First-principles data

Ta6Mo3W2Co [Immm] / PET-OMat-S (machine-learned potential) / unit-cell volume (24 atoms): 397.4 Å³
Nb-Ni-Cu-Al compound NbNiCuAl [P-6m2] / r2SCAN+SOC / unit cell volume (8 atoms): 110.3 Å³
Mg-Hf-Pd compound MgHfPd2 [Fm-3m] / LDA / volume of the unit cell (Z = 4): 258.8 Å³
PuNiGa [P-62m] / r2SCAN / volume of the conventional unit cell (9 atoms): 158.0 Å³
beryllium gold oxide (BeAu4O6) [R-3m] / SevenNet-l3i5 (machine-learned potential) / volume of the conventional unit cell (hexagonal axes, Z = 3): 508.9 Å³
Si3Ge8C [Pm] / GFN1-xTB (tight binding) / unit cell volume: 255.6 Å³ / number of formula units Z: 1
lanthanum selenide (LaSe2) [Immm] / PBEsol / cell volume V (12 atoms): 339.5 Å³ / volume per atom: 28.29 Å³
PtTe2O6F2 [P-3] / rev-vdW-DF2 / conventional cell volume: 158.2 Å³ / number of atoms in the cell: 11
Ca-Pd-Sn compound CaPdSn [P-62m] / r2SCAN / cell volume: 201.0 Å³ / number of atoms in the cell: 9 / volume per atom: 22.33 Å³
BAl2PAs2 [Imm2] / PBE / conventional cell volume: 229.7 Å³ / number of atoms in the cell: 12
francium zirconium bromide (Fr2ZrBr6) [Fm-3m] / r2SCAN+rVV10 / cell volume V: 1295 Å³ / number of formula units Z: 4
AgPtF6 [P-1] / r2SCAN / conventional cell volume (Z = 1): 109.1 Å³
iron silicide (FeSi2) [Fm-3m] / LDA / unit-cell volume (Z = 4): 149.9 Å³
tetragonal SrSnO3 / MACE-MPA-0 (machine-learned potential) / cell volume V (Z = 4): 274.3 Å³
gadolinium rhodium chloride (GdRhCl6) [C2] / r2SCAN+rVV10 / unit cell volume: 407.2 Å³ / number of atoms in the cell: 16
Ti-W compound TiW [R-3m] / EAM (force field) / cell volume V (hexagonal axes, 6 atoms): 105.7 Å³
BaInSiH [P3m1] / vdW-DF-C09 / unit cell volume: 91.04 Å³ / number of atoms in the cell: 4
Cs3Cd2Br2Cl5 [I4/mmm] / r2SCAN+rVV10 / conventional cell volume: 766.8 Å³ / number of atoms in the cell: 24 / volume per atom: 31.95 Å³
Co-Pd compound Co3Pd5 [P4/mmm] / r2SCAN / unit cell volume: 109.0 Å³ / number of atoms in the cell: 8
sodium tungsten oxide (NaWO3) [Pm-3m] / r2SCAN / cell volume V: 58.25 Å³ / number of atoms in the cell: 5
V2AsC MAX phase / r2SCAN / volume of the conventional unit cell (8 atoms): 94.21 Å³
potassium lanthanum silicide (KLaSi) [Cmcm] / r2SCAN / volume of the unit cell: 483.8 Å³ / number of formula units Z: 4
strontium technetium rhodium boride (Sr2TcRh4B4) [Fmmm] / PBEsol / volume of the conventional unit cell (Z = 4): 621.3 Å³ / volume per atom: 14.12 Å³
GeBiSbTe4 [R3m] / LDA / unit cell volume (hexagonal axes): 637.5 Å³ / number of atoms in the cell: 21
SnGe2O6 [C2] / MACE-MPA-0 (machine-learned potential) / unit-cell volume: 282.7 Å³ / number of formula units Z: 2 / volume per atom: 15.71 Å³
tin fluoride (SnF2) [Fm-3m] / r2SCANh / cell volume V (Z = 4): 196.8 Å³ / volume per atom: 16.40 Å³
GeSi2 [C2/c] / GFN1-xTB (tight binding) / cell volume V: 546.4 Å³ / number of formula units Z: 8
Mg3P2O8 [Cmce] / PBEsol / cell volume V: 513.1 Å³ / number of atoms in the cell: 52 / volume per atom: 9.867 Å³
Na3SF [Pm-3m] / HSE06+D3 / cell volume V (Z = 1): 79.25 Å³
Al4N2AsSb [Pmm2] / PET-OMAD-S (machine-learned potential) / unit cell volume (Z = 1): 132.6 Å³
thallium mercury selenide (Tl2Hg3Se4) [C2/c] / optB88-vdW / cell volume: 1050 Å³ / number of formula units Z: 4 / volume per atom: 29.16 Å³
YZn3 [Pnma] / r2SCAN / conventional cell volume: 288.5 Å³ / number of formula units Z: 4 / volume per atom: 18.03 Å³